An indium-for-gallium substitution next to a copper-for-gallium substitution in GaAs was studied in HSE06, where its binding energy (positive if they attract) (Fermi level at the valence band's top) equals 0.04 eV, its binding energy (positive if they attract) (Fermi level at mid-gap) equals 0.01 eV, its binding energy (positive if they attract) (Fermi level at the conduction band's bottom) equals 0.01 eV and its binding energy (positive if they attract) (between neutral defects) equals 0.04 eV.

A silicon-on-hafnium antisite next to an aluminum-for-silicon substitution in HfSiO4 (space group I41/amd) was studied in HSE06 (remark: Al_Si–Si_Hf can rearrange into a lower defect; the host may rearrange around Al_Si–Si_Hf(+2); the host may rearrange around Si_Hf(+2)), where its binding energy (positive if they attract) (Fermi level at the valence band's top) equals 0.59 eV.